First-principles data

compound; space group; case; functional; remark; result
Pd5B2 contact to O-terminated diamond(001); -; -; r2SCAN with HSE06 band edges; this method failed its lab check; "n-type barrier height 2.46 eV; p-type barrier height 2.84 eV"
Ti2WCo9; R3m, no. 160; neutral Ti_Co defect (site 2 of 3), simulation box of 36 atoms; r2SCAN; -; density of states within about 0.4 eV of the Fermi energy 0.898 states/eV per atom
Fe2Co5Ge; Pbam, no. 55; -; r2SCAN; -; "Fe 3d PDOS at E_F (states/eV/Fe atom) 0.28; Co 3d PDOS at E_F (states/eV/Co atom) 0.64; Ge 4s PDOS at E_F (states/eV/Ge atom) 0.050; Ge 4p PDOS at E_F (states/eV/Ge atom) 0.21"
RaLaNiRuO6; I-4; -; r2SCAN+U; -; "ab-plane effective electron mass 7.2 m_e; m_e* along c 6.9 m_e"
Sr7CaRh2O12; R32; -; r2SCAN; -; Rh magnetic moment 0.53 μ_B
Ta5CoSi2; P-4m2, no. 115; constrained to the V5CoSi2 lattice; PBEsol; -; "density of states within about 0.2 eV of the Fermi energy 0.486 states/eV per atom; shear modulus (VRH average) 197.0 GPa; modulus of elasticity (Hill average) 525.3 GPa; elastic modulus C11 928.6 GPa; elastic modulus C12 340.8 GPa; elastic modulus C13 318.9 GPa"
BaCeBr6; Cc, no. 9; -; r2SCAN+rVV10; -; formation energy -2.00 eV/atom
InGaAs2(001) [zincblende (100)]/MgGeP2(001) stack; -; -; r2SCAN+rVV10; -; shortest cross-interface distance d_min 2.38 Å
MoNi2Rh; I-4m2; -; r2SCAN; -; "average Bader charge of Mo 0.88 e; average Bader charge of Ni -0.16 e; average Bader charge of Rh -0.56 e"
MgHgSn2P4(100); I-4, no. 82; -; r2SCAN+rVV10; -; specific surface energy 0.80 J/m²
Ba2GaNbO6; Fm-3m, no. 225; (111) biaxial strain, ε = +1.5%; r2SCAN+D3(BJ)-ATM; -; static relative permittivity 39.1
RhRuO4; Cmmm, no. 65; -; r2SCAN; -; "distance between the nearest ruthenium and oxygen atoms 1.90 Å; distance between the nearest rhodium and oxygen atoms 1.98 Å"
InGa6P4Sb3; Cm, no. 8; [010] axis strained by +1.5%, remaining dimensions unchanged; HSE06; -; "theoretical min. direct gap 0.754 eV; median photon energy hν for optical transitions 4.210 eV"
Zr2S3; P-31c, no. 163; -; r2SCAN; -; mean atomic volume 21.1 Å^3/atom
Pd2TiIn; Fm-3m, no. 225; -; r2SCAN; -; "Pd 4d PDOS at E_F (states/eV/Pd atom) 0.39; Ti 3d PDOS at E_F (states/eV/Ti atom) 1.93; In 5s PDOS at E_F (states/eV/In atom) 0.031; In 5p PDOS at E_F (states/eV/In atom) 0.43"
BiCdS2Br; C2/m; Bi vacancy, in the growth that favours it most; r2SCAN with HSE06 band edges; -; "defect formation energy ΔH_D,q (q = +3, E_F = E_V) -0.08 eV; defect formation energy ΔH_D,q (q = +2, E_F = E_V) 0.61 eV; defect formation energy ΔH_D,q (q = +1, E_F = E_V) 1.06 eV; defect formation energy ΔH_D,q (q = 0, E_F = E_V) 3.13 eV; defect formation energy ΔH_D,q (q = -1, E_F = E_V) 3.87 eV; defect formation energy ΔH_D,q (q = -2, E_F = E_V) 5.25 eV"
In4NP2As; I-42m, no. 121; -; PBEsol+D3(BJ); doubtful: it includes the strain energy of another functional's geometry; ΔE relative to the Pmm2 ordered structure (29% unlike pairs) -24.39 meV/atom
EuY2O4I; P4/mmm, no. 123; -; PBEsol; -; mean atomic volume 17.8 Å^3/atom
Mg(10-10)/Cu3PSe4(010) stack, fit 2; -; -; r2SCAN+rVV10 with HSE06 band edges; this method failed a lab check: a barrier's change between two metals on one substrate; "n-type barrier height 0.606 eV; p-type barrier height 0.465 eV"
L21 Ru2VGe(110); -; -; r2SCAN+rVV10; -; vacuum work function 4.61 eV
MnP-type IrSi; Pnma; -; r2SCAN; -; "shear modulus 96 GPa; Young modulus 252 GPa"
HfTi2O6; P42/mnm; -; HSE06; -; "theoretical min. direct gap 3.88 eV; theoretical band gap with SOC 3.77 eV; mass density 6.20 g/cm³; signed distance to the hull of all other phases (positive above) 51 meV/atom"
ScPd3Ga; Cmcm, no. 63; -; r2SCAN; -; "distance between the nearest palladium and gallium atoms 2.61 Å; distance between the nearest scandium and palladium atoms 2.65 Å"
LaSn3S6(100); P21/m, no. 11; outermost layer Sn, subsurface S; r2SCAN+rVV10; -; surface relaxation Δz of the outer Sn atoms (relative to the slab center, outward positive) -0.24 Å
BiInS3; Pnma, no. 62; F_S defect, on the 4c site with fractional coordinates (0.5, 0.25, 0.12); HSE06; -; "transition level ε(0/+1) measured from the VBM 2.17 eV; transition level ε(0/+1) measured down from the CBM 0.00 eV"
Li2BeSiO4; C2221; -; r2SCAN; -; "rms vibrational amplitude of Li in the a direction at 298 K 0.119 Å; RMS atomic displacement (Li, b axis, 298 K) 0.105 Å; rms thermal displacement of Li atoms parallel to c at 298 K 0.091 Å; rms vibrational amplitude of Be in the a direction at 298 K 0.073 Å; RMS atomic displacement (Be, b axis, 298 K) 0.075 Å; rms thermal displacement of Be atoms parallel to c at 298 K 0.073 Å"
β-hafnium oxyphosphate; -; negative charge carriers (e⁻); HSE06 + SOC; -; "Seebeck coefficient S at T = 900 K and doping concentration 1e+18 cm⁻³ -763 uV/K; Seebeck coefficient S at T = 900 K and doping concentration 1e+19 cm⁻³ -564 uV/K; Seebeck coefficient S at T = 900 K and doping concentration 1e+20 cm⁻³ -366 uV/K; Seebeck coefficient S at T = 900 K and doping concentration 1e+21 cm⁻³ -163 uV/K"
Ce4O4I3Br; P4mm, no. 99; -; r2SCAN+rVV10; -; "5p orbital population per I atom (occupied states) 5.3; occupied I 5p band centre relative to the VBM -3.76 eV; 4p orbital population per Br atom (occupied states) 5.4; occupied Br 4p band centre relative to the VBM -4.39 eV"
NbV3(PO4)6; P1; -; r2SCAN+U; -; "E_above_hull 14 meV/atom; mass density 3.03 g/cm³"
BaMgBiF; P4/nmm, no. 129; -; SOGGA; -; mean atomic volume 25.7 Å^3/atom
C7H2BrF4NO; P-1; -; r2SCAN+rVV10 shifted to the HSE06 gap; -; "RI at 589 nm (vibration direction 42° from a) 1.49; n(589 nm) at 27° from the b axis 1.87; refractive index at 589 nm at 26° to the c axis 2.36"
Ti2NiPtGe2; P-4m2; -; PET-OMAD-S (machine-learned potential); -; "shear modulus (VRH average) 74.00 GPa; modulus of elasticity (Hill average) 191.1 GPa; highest Γ-point phonon frequency of the simulation cell 309.1 cm-1; Poisson's ratio ν_H in the Hill approximation 0.291; longitudinal acoustic velocity (polycrystalline average) 5.413 km/s; v_t (polycrystal) 2.939 km/s"